W3Si4 (I4/mmm), (110) surface, ending in W3Si4 over W3Si4 by r2SCAN => Δz of surface W (positive away from the slab center) -0.12 Å, Δz of surface Si (positive away from the slab center) 0.09 Å
ordered Hf1.5Zr0.5Ge (No. 42) by r2SCAN => interband imaginary permittivity ε″ at 3 eV 16, interband imaginary permittivity ε″ at 5 eV 9.7
BrCuLaO7Ta2 (No. 123) by r2SCAN => effective hole mass parallel to the ab plane 0.54 m_0
CdS (100) (F-43m)/ZnSnP2 (100) (I-42d) junction, fit 3 by HSE06 (remark: not checked against measurements) => barrier height for holes going from CdS to ZnSnP2 -0.81 eV, barrier height for electrons going from ZnSnP2 to CdS -0.42 eV
P5Sc6Se (No. 12) by r2SCAN => shear modulus 71.7 GPa, Young's modulus of elasticity 174 GPa, Poisson's ratio 0.21, theoretical density 3.66 g/cm³, hydrostatic bulk modulus 101 GPa, universal elastic anisotropy index 0.27
C2H7NO2S (No. 14) by r2SCAN+rVV10 => formation energy relative to the convex hull 190 meV/atom, cohesive energy 3.92 eV atom⁻¹, theoretical density 1.56 g/cm³
At6Cs2KRb3 (No. 8) by r2SCAN => hole effective mass m_h* harmonically averaged over directions 1.053 m_0, mixing energy relative to CsK2At3 and CsRb2At3 in the P-3m1 structure 0.935 meV/atom
O3SrZn2 (No. 71) by r2SCAN + SOC => hole-band spin splitting 0.00 meV, valence-band spin-splitting strength α_v 0.00 eV Å, spin splitting of the conduction band 0.00 meV, conduction-band spin-splitting coefficient α 0.00 eV Å
Sr2TiO4 (P21/c), electrons by r2SCAN + SOC => thermopower at 900 K for a doping level of 1e+18 cm⁻³ -787 μV K⁻¹, thermopower at 900 K for a doping level of 1e+19 cm⁻³ -589 μV K⁻¹, thermopower at 900 K for a doping level of 1e+20 cm⁻³ -392 μV K⁻¹, thermopower at 900 K for a doping level of 1e+21 cm⁻³ -203 μV K⁻¹
AlN (10-10) (P63mc)/ZnWO4 (010) (P2/c) junction by r2SCAN+rVV10 with HSE06 band edges => barrier height for holes going from AlN to ZnWO4 1.83 eV, barrier height for electrons going from ZnWO4 to AlN 3.12 eV
Ba2CaSnTe4 (No. 10) by r2SCAN+rVV10 shifted to the HSE06 gap => computed absorption onset relative to the band gap 0.43 eV, threshold energy for direct absorption of 10 per micrometer 2.77 eV, direct optical absorption coefficient α at λ = 589 nm 0.00 per μm, limiting efficiency of a 0.5-micrometre-thick solar cell based on the direct absorption spectrum 11.0 %
HfZrGe2O8 (I-4m2) by PET-OMat-S (machine-learned potential) => mean atomic volume 12.0 Å^3/atom
ordered ZrNb2MoSi1.5Ge0.5 (No. 5) by r2SCAN => enthalpy of formation -0.53 eV atom⁻¹
Ca4F5N (No. 71) by r2SCAN+rVV10 => shear modulus 44 GPa, Young's modulus of elasticity 110 GPa
C4H2BrIN2 (No. 62) by r2SCAN+rVV10 => electron DOS effective mass 5.1 m_0, effective density of states in the conduction band at 300 K 2.9e+20 cm^-3, spacing of the two lowest CBs 0.00 eV, hole mass 1.2 m_0, DOS effective mass m*_DOS (holes) 1.7 m_0, valence-band effective DOS at 300 K 5.6e+19 cm^-3
CaLa2O6Zr (No. 146), at 300 K by r2SCAN => cubic-to-harmonic force ratio in percent at classical thermal displacements 15, four-phonon scattering as a percentage of all scattering of heat-carrying phonons 4, percentage contribution of tunneling to thermal conductivity 7